Compound; Space group; Theory; Unit cell volume [Å³]; Number of formula units Z
titania (TiO2); #47; r2SCAN meta-GGA; 500.4; 15